Computed values

Within r2SCAN, TbPdSb₂ (space group P4/nmm) is found to have a wavelength of the reflectance dip of 520 nm and a reflectance at the local minimum of the reflection spectrum of 39 %.

Within r2SCAN, In₅Sn (space group C2/m) is found to have an ωp of 8.81 eV, a vF,rms of 13.8 ×10⁵ m/s, a resistivity–mean free path product (ρλ) of 9.04 ×10⁻¹⁶ Ω m², a plasma frequency along the direction where it is lowest of 8.29 eV, a ħω_p (max) of 9.41 eV and a resistivity scaling figure of merit ρλ for the best axis of 7.92 ×10⁻¹⁶ Ω m².

Within r2SCAN+U, Fe₃SnV₂(PO₄)₆ (space group P1) is found to have a current spin polarization of 100 %.

Within r2SCAN, TiVC (space group Pnma) is found to have an ε″ (interband, 3 eV) of 17 and an ε″ (interband, 5 eV) of 11.

Within HSE06, NaCuNpSe₃ (space group Cmcm) is found to have a theoretical band-gap energy of 1.8 eV.

Within r2SCAN, TaRhPt₂ (space group Amm2) is found to have a C11 of 489 GPa, a C12 of 202 GPa, a C13 of 201 GPa, a C22 of 455 GPa, a C23 of 192 GPa and a C33 of 458 GPa.

Within r2SCAN, Al substituting for In (site 1 of 2) in CdIn2S2Se2 (space group C2) (1 in 10) is found to have a substitution energy E_sub of -1.0 eV.

Y2TiPt2In3 (space group Amm2) was studied in r2SCAN, where its ε″ (interband, 0.5 eV) equals 38, its ε″ (interband, 0.75 eV) equals 40, its ε″ (interband, 1 eV) equals 45, its ε″ (interband, 1.25 eV) equals 37, its ε″ (interband, 1.5 eV) equals 32 and its ε″ (interband, 2 eV) equals 27.